Computed values

## trigonal ZnMgCaN₂ in P3m1, trigonal
BEEF-vdW results
magnetic moment per formula unit: 0.00 μB

## orthorhombic AgCo₇ in Fmm2, orthorhombic
r2SCAN-L results
remark: another spin order may be lower
magnetic moment per formula unit: 11.64 μB

## Hg4Te3S in I-42m
r2SCAN results
magnetic moment per formula unit: 0.00 μB

## TeSO6 in P21
r2SCAN+D4 results
magnetic moment per formula unit: 0.00 μB

## orthorhombic NbSnF₆ in Cmce, orthorhombic
HSE06+D3 results
magnetic moment per formula unit: 0.00 μB

## cubic Rh₃Th in Pm3̄m, cubic
vdW-DF2 results
magnetic moment per formula unit: 0.00 μB

## Ti2FeRh in Fm-3m
optPBE-vdW results
magnetic moment per formula unit: 0.64 μB

## Ba4NiRe2O12 in R3m
r2SCAN results
remark: the magnetic order is undecided
magnetic moment per formula unit: 2.00 μB

## monoclinic Zr₃Tl₂Te₆ in C2/m, monoclinic
r2SCAN results
magnetic moment per formula unit: 0.00 μB

## cubic GaIr₂V in Fm3̄m, cubic
rSCAN results
remark: other calculations of this phase find no net moment
magnetic moment per formula unit: 2.00 μB

## tetragonal MnYSi in P4/nmm, tetragonal
r2SCAN results
remark: other calculations of this phase find no net moment
magnetic moment per formula unit: 1.95 μB

## rhombohedral cesium nonachlorodibismuthate (Cs₃Bi₂Cl₉) in R3m, rhombohedral
r2SCAN+rVV10 results
magnetic moment per formula unit: 0.00 μB

## orthorhombic Bi₂O₅Te in Aem2, orthorhombic
r2SCAN results
magnetic moment per formula unit: 0.00 μB

## luzonite (Cu₃AsS₄)
HSEsol results
magnetic moment per formula unit: 0.00 μB

## CuNi2O3 in Cmcm
r2SCAN+U results
magnetic moment per formula unit: 0.00 μB

## rhombohedral Ti₂SrO₂ in R3̄m, rhombohedral
r2SCAN results
magnetic moment per formula unit: 0.00 μB

## rhombohedral Pt₃SrBa₃ in R3̄, rhombohedral
r2SCAN results
magnetic moment per formula unit: 0.38 μB

## orthorhombic MnLa₂LiSe₅ in Cmc2₁, orthorhombic
r2SCAN results
magnetic moment per formula unit: 0.00 μB

## CuAu-ordered AlGaAs₂
r2SCAN results
magnetic moment per formula unit: 0.00 μB

## CoPt5 in P-62m
LDA results
remark: another spin order may be lower
magnetic moment per formula unit: 3.76 μB

## tetragonal FeMn₂Rb₅O₆ in I4̄2d, tetragonal
r2SCAN results
remark: another spin order may be lower
magnetic moment per formula unit: 5.00 μB

## tetragonal PtMnSr₂O₆ in P4/mmm, tetragonal
LDA results
remark: another spin order may be lower
magnetic moment per formula unit: 3.15 μB

## rhombohedral IrHgF₆ in R3̄, rhombohedral
LDA results
remark: doubtful: the smearing may have much effect on the result; other calculations of this phase find no net moment
magnetic moment per formula unit: 0.86 μB

## rhombohedral AlRh₃Gd₂ in R3̄m, rhombohedral
PBEsol results
remark: another spin order may be lower
magnetic moment per formula unit: 14.07 μB

## SmZn2Ge2 in I4/mmm
r2SCAN results
remark: 4f moments left out
magnetic moment per formula unit: 0.00 μB

## orthorhombic Fe₅Hf in Cmmm, orthorhombic
LDA results
remark: another spin order may be lower
magnetic moment per formula unit: 9.85 μB

## rhombohedral SnInNi₃Se₂ in R3̄m, rhombohedral
r2SCAN results
magnetic moment per formula unit: 0.00 μB

## triclinic RhBF₆ in P1̄, triclinic
r2SCAN+rVV10 results
magnetic moment per formula unit: 0.00 μB

## rhombohedral CdPtB₂O₆ in R3̄, rhombohedral
r2SCAN+rVV10 results
magnetic moment per formula unit: 0.00 μB

## cubic PbSr₃S₄ in Pm3̄m, cubic
PBE results
magnetic moment per formula unit: 0.00 μB

## orthorhombic Tl₄AuNiLa in Pnma, orthorhombic
PBE results
magnetic moment per formula unit: 0.00 μB

## K4V2O7 in P1
r2SCAN results
magnetic moment per formula unit: 0.00 μB